Ca3PdAg in P21/c; r2SCAN meta-GGA; principal component of the electric field gradient at the palladium site: 5.97 ×10²¹ V/m²; η_Q(Pd): 0.74; magnitude of the Pd quadrupole coupling constant: 95.2 MHz; highest-frequency Pd NQR line: 26.3 MHz; principal component of the electric field gradient at the silver site: -5.23 ×10²¹ V/m²; η_Q(Ag): 0.42
tetragonal ZrFeAs in I4/mmm, #139; r2SCAN meta-GGA; principal component of the electric field gradient at the arsenic site: 4.64 ×10²¹ V/m²; η_Q(As): 0.00; magnitude of the As quadrupole coupling constant: 34.9 MHz; highest-frequency As NQR line: 17.5 MHz
AgAuSb4 in P2/m; r2SCAN+rVV10; principal component of the electric field gradient at the silver site: 0.69 ×10²¹ V/m²; η_Q(Ag): 0.99
ZrTiSbP in P63mc; r2SCAN meta-GGA; principal component of the electric field gradient at the zirconium site: -1.09 ×10²¹ V/m²; η_Q(Zr): 0.00; magnitude of the Zr quadrupole coupling constant: 4.62 MHz; highest-frequency Zr NQR line: 1.39 MHz; principal component of the electric field gradient at the titanium site: -1.22 ×10²¹ V/m²; η_Q(Ti): 0.00
rhombohedral Rb₃H₆TeO₆Cl₃ in R3̄c, #167; r2SCAN meta-GGA; principal component of the electric field gradient at the rubidium site: 4.51 ×10²¹ V/m²; η_Q(Rb): 0.17; magnitude of the Rb quadrupole coupling constant: 14.5 MHz; highest-frequency Rb NQR line: 7.31 MHz; principal component of the electric field gradient at the hydrogen site: 3.47 ×10²¹ V/m²; η_Q(H): 0.11
orthorhombic Fe₃Pt₄Ga in Pmmm, #47; r2SCAN meta-GGA; principal component of the electric field gradient at the gallium site: -1.05 ×10²¹ V/m²; η_Q(Ga): 0.22; magnitude of the Ga quadrupole coupling constant: 4.35 MHz; highest-frequency Ga NQR line: 2.19 MHz
tetragonal Co₃Pd in I4/mmm, #139; r2SCAN meta-GGA; principal component of the electric field gradient at the palladium site: -0.22 ×10²¹ V/m²; η_Q(Pd): 0.00; magnitude of the Pd quadrupole coupling constant: 3.57 MHz; highest-frequency Pd NQR line: 1.07 MHz
BaPdSn in P21/c; r2SCAN meta-GGA; principal component of the electric field gradient at the barium site: -4.28 ×10²¹ V/m²; η_Q(Ba): 0.71; magnitude of the Ba quadrupole coupling constant: 24.4 MHz; highest-frequency Ba NQR line: 13.2 MHz; principal component of the electric field gradient at the palladium site: 13.3 ×10²¹ V/m²; η_Q(Pd): 0.31
orthorhombic Cs₂NaSbS₄ in Fddd, #70; r2SCAN+rVV10; principal component of the electric field gradient at the sulfur site: 19.3 ×10²¹ V/m²; η_Q(S): 0.03; magnitude of the S quadrupole coupling constant: 32.5 MHz; highest-frequency S NQR line: 16.2 MHz
orthorhombic Sr₂MgWN₄ in Pmmn, #59; r2SCAN meta-GGA; principal component of the electric field gradient at the strontium site: 9.42 ×10²¹ V/m²; η_Q(Sr): 0.79; magnitude of the Sr quadrupole coupling constant: 69.5 MHz; highest-frequency Sr NQR line: 11.0 MHz; principal component of the electric field gradient at the magnesium site: -0.99 ×10²¹ V/m²; η_Q(Mg): 0.31
orthorhombic vanadium dioxyfluoride in Pbcm, #57; r2SCAN+rVV10; principal component of the electric field gradient at the vanadium site: -3.57 ×10²¹ V/m²; η_Q(V): 0.99; magnitude of the V quadrupole coupling constant: 4.49 MHz; highest-frequency V NQR line: 0.860 MHz; principal component of the electric field gradient at the fluorine site: 7.85 ×10²¹ V/m²; η_Q(F): 0.49
trigonal YSc₃C₂Te₂ in P3m1, #156; r2SCAN meta-GGA; principal component of the electric field gradient at the yttrium site: 1.76 ×10²¹ V/m²; η_Q(Y): 0.00
orthorhombic potassium strontium phosphate in Pnma, #62; r2SCAN meta-GGA; principal component of the electric field gradient at the potassium site: 1.20 ×10²¹ V/m²; η_Q(K): 0.04; magnitude of the K quadrupole coupling constant: 1.75 MHz; highest-frequency K NQR line: 0.873 MHz; principal component of the electric field gradient at the strontium site: -4.83 ×10²¹ V/m²; η_Q(Sr): 0.97
orthorhombic C₃H₆KO₇P in P2₁2₁2₁, #19; r2SCAN+rVV10; principal component of the electric field gradient at the potassium site: -2.09 ×10²¹ V/m²; η_Q(K): 0.52; magnitude of the K quadrupole coupling constant: 3.05 MHz; highest-frequency K NQR line: 1.59 MHz; principal component of the electric field gradient at the phosphorus site: 4.79 ×10²¹ V/m²; η_Q(P): 1
hexagonal LaCo₂Si in P6₃/mmc, #194; r2SCAN meta-GGA; principal component of the electric field gradient at the lanthanum site: -17.6 ×10²¹ V/m²; η_Q(La): 0.00; magnitude of the La quadrupole coupling constant: 87.8 MHz; highest-frequency La NQR line: 18.8 MHz; principal component of the electric field gradient at the cobalt site: 7.42 ×10²¹ V/m²; η_Q(Co): 0.00
orthorhombic K₂UOS₃ in Immm, #71; r2SCAN+rVV10; principal component of the electric field gradient at the oxygen site: -2.07 ×10²¹ V/m²; η_Q(O): 0.84; magnitude of the O quadrupole coupling constant: 1.28 MHz; highest-frequency O NQR line: 0.348 MHz
orthorhombic HfZrPt₂ in Amm2, #38; r2SCAN meta-GGA; principal component of the electric field gradient at the zirconium site: 1.19 ×10²¹ V/m²; η_Q(Zr): 0.95
VBr3 in P-1; r2SCAN+U+rVV10; principal component of the electric field gradient at the vanadium site: -8.23 ×10²¹ V/m²; η_Q(V): 0.05; magnitude of the V quadrupole coupling constant: 10.3 MHz; highest-frequency V NQR line: 2.22 MHz
delafossite CuCoO₂; r2SCAN+U; principal component of the electric field gradient at the copper site: -7.90 ×10²¹ V/m²; η_Q(Cu): 0.00; magnitude of the Cu quadrupole coupling constant: 42.0 MHz; highest-frequency Cu NQR line: 21.0 MHz; principal component of the electric field gradient at the cobalt site: 0.30 ×10²¹ V/m²; η_Q(Co): 0.00
orthorhombic Y₆NiZn₅ in Cmmm, #65; r2SCAN meta-GGA; principal component of the electric field gradient at the nickel site: -0.88 ×10²¹ V/m²; η_Q(Ni): 0.40; magnitude of the Ni quadrupole coupling constant: 3.46 MHz; highest-frequency Ni NQR line: 1.78 MHz
tetragonal CaAgAu₂Ga in I4̄m2, #119; r2SCAN meta-GGA; principal component of the electric field gradient at the gallium site: -1.81 ×10²¹ V/m²; η_Q(Ga): 0.00; magnitude of the Ga quadrupole coupling constant: 7.47 MHz; highest-frequency Ga NQR line: 3.73 MHz
triclinic C₁₁H₁₀CuN₄O₅ in P1̄, #2; r2SCAN+rVV10; principal component of the electric field gradient at the copper site: -12.1 ×10²¹ V/m²; η_Q(Cu): 0.24; magnitude of the Cu quadrupole coupling constant: 64.4 MHz; highest-frequency Cu NQR line: 32.5 MHz
orthorhombic La₃InSb in Fmmm, #69; r2SCAN+rVV10; principal component of the electric field gradient at the indium site: -4.63 ×10²¹ V/m²; η_Q(In): 0.04; magnitude of the In quadrupole coupling constant: 86.5 MHz; highest-frequency In NQR line: 14.4 MHz; principal component of the electric field gradient at the antimony site: 5.16 ×10²¹ V/m²; η_Q(Sb): 0.30
monoclinic NaCaMn₂(HPO₄)₂(PO₄) in C2/c, #15; r2SCAN+U; principal component of the electric field gradient at the sodium site: -1.15 ×10²¹ V/m²; η_Q(Na): 0.26; magnitude of the Na quadrupole coupling constant: 2.88 MHz; highest-frequency Na NQR line: 1.46 MHz; principal component of the electric field gradient at the calcium site: -2.32 ×10²¹ V/m²; η_Q(Ca): 0.05